First-principles data

With r2SCAN, we obtain for Ba2Pd4InSn3 (P-4m2) a density of 7.93 g/cm³. Calculations on C10H12As2 (P-1) with r2SCAN+D3(BJ) yield a density of 1.836 g/cm³, a mean distance to the nearest neighbour of 1.195 Å, a lattice constant a of 7.375 Å, a lattice constant c of 9.897 Å and a mean distance from the As site to its first shell of neighbours of 1.740 Å. Calculations on CrFe2AlB4 (Pmmm) with r2SCAN yield a density of 5.69 g/cm³. With r2SCAN, we obtain for Tm3Fe2Ge3 (Cmcm) a density of 9.22 g/cm³. Calculations on Ta2Nb6W (I4/mmm) with r2SCAN yield a density of 11.48 g/cm³, an energy above competing phases of 6 meV/atom, a cohesive energy of 6.96 eV/atom and a states at Fermi level of 1.24 per eV per atom. With r2SCAN+U, we obtain for Ag6NiF12 (R-3) a density of 5.78 g/cm³. With PBEsol, we obtain for MnFe4Ga (Cmmm) a density of 8.81 g/cm³, an energy above competing phases of 63 meV/atom and a states at Fermi level of 0.77 per eV per atom. Calculations on TiSnSi (P21/m) with r2SCAN yield a density of 5.62 g/cm³, an energy above competing phases of 80 meV/atom, a cohesive energy of 4.66 eV/atom and a states at Fermi level of 0.38 per eV per atom.